DFT results

Q: What does r2SCAN+rVV10 shifted to the HSE06 gap give for Cs5SbO4F2 (Amm2)?
A: The refractive index at long wavelengths is 1.65, the electronic permittivity is 2.71, the refractive index at 589 nm is 1.67, the birefringence at long wavelengths is 0.006, the birefringence at 589 nm is 0.007 and the Abbe number is 42.

Task: estimate the HSE06+SOC result for the junction between CdS0.375Se0.5625Te0.0625 and GaSb (substrate: GaSb(110)) (remark: this method failed a lab check: barrier for electrons).
Answer: electron barrier from the first layer into the second 0.674 eV